Formula  Space group  Theory  Result
In7Sn5  Pmm2, no. 25  r2SCAN meta-GGA  absorption of a small sphere in water (400 to 700 nm) 4.1 μm²/μm³; absorption of a small sphere in water (700 to 1350 nm) 1.2 μm²/μm³
Au3PSSe3  Cm, no. 8  TASK  electron effective mass 0.20 m_e
TiRh2  P2/m, no. 10  r²SCAN+rVV10  theoretical band gap 0.00 eV
CaMgAg6  Pmm2, no. 25  r2SCAN meta-GGA  theoretical band gap 0.00 eV